Formula & Symmetry & Theory & Result \\
\hline
Zr3InN & Pm-3m & DFT-r2SCAN & cell volume 91.72 Å³; number of atoms in the cell 5 \\
monoclinic HfGeO$_4$ & Pc, No. 7 & MACE-MPA-0 (machine-learned potential) & cell volume (Z = 2) 128.5 Å³ \\
monoclinic HfGePo$_2$Te$_2$ & Cm, No. 8 & vdW-DF-cx & cell volume 709.9 Å³; number of atoms in the cell 24 \\
tetragonal Ti$_6$TaZn$_3$Ga$_{18}$ & P4mm, No. 99 & DFT-r2SCAN & cell volume 426.4 Å³; number of formula units Z 1 \\